Formula, Symmetry, Method, Cv (T = 50 K) [J/(mol K)], Cv (T = 100 K) [J/(mol K)], Cv (T = 200 K) [J/(mol K)], Cv (T = 298 K) [J/(mol K)], Cv (T = 600 K) [J/(mol K)], Cv (T = 1000 K) [J/(mol K)], expt.
Ca2 Mn2 O2 S1 Se1, "Cm, monoclinic", DFT (r2SCAN), 41.6, 98.4, 154.4, 175.2, 192.8, 196.8, -
Li₂C₂ (lithium carbide), "Immm, orthorhombic", DFT (r2SCAN), 4.4, 24.0, 59.2, 74.4, 88.4, 94.4, heat capacity = 17 cal/(mol K)
Co1 Ga2 O6 Ti1, "R3, rhombohedral", r2SCAN+U, 18, 66, 145, 188, 231, 242, -
orthorhombic dysprosium manganite (DyMnO3), -, r2SCAN+U, 14.5, 39.0, 78.0, 98.0, 117.0, 122.0, -
Pd1 Sn1 Tm1, "P-62m, hexagonal", DFT (r2SCAN), 35.4, 59.7, 70.5, 72.9, 74.4, 74.7, -
NaGaCr2O8, C2/m, DFT (r2SCAN), 38, 98, 175, 216, 269, 287, -
CsCl-type ScIr, -, DFT (r2SCAN), 12.8, 29.6, 42.6, 46.4, 49.0, 49.6, -
WOCl4, I4, r2SCAN+rVV10, 43.2, 79.2, 115.8, 129.6, 143.4, 147.0, heat capacity = 34.95 cal/(mol K) (298 K)
C₇H₆BFO₃, "P-1, triclinic", r2SCAN+rVV10, 43, 77, 131, 180, 292, 360, -
Mn2 Ni1 O8, "P-3, trigonal", r2SCAN+U+rVV10, 37, 89, 155, 192, 243, 262, -
Cd1 Hg2 Se2 Te1, "Cmc2₁, orthorhombic", r2SCAN+rVV10, 80.4, 121.2, 141.0, 145.8, 148.8, 149.4, -
HfTa3C4, Pm-3m, DFT (r2SCAN), 32.8, 72.8, 117.6, 148.0, 183.2, 193.6, -
Ga2 La1, "P6/mmm, hexagonal", DFT (r2SCAN), 32.7, 56.1, 69.0, 72.0, 74.1, 74.7, -
Cr1 Nb1 S1 Se4, "P2₁/m, monoclinic", r2SCAN+rVV10, 42.7, 100.8, 147.7, 161.7, 171.5, 173.6, -
Cs₂S₂O₈ (cesium persulfate), "P2₁/c, monoclinic", DFT (r2SCAN), 88, 127, 173, 206, 259, 282, -
Ge1 O4 Pd1, "C2/m, monoclinic", r2SCAN+rVV10, 10.2, 29.4, 73.2, 103.2, 135.0, 144.0, -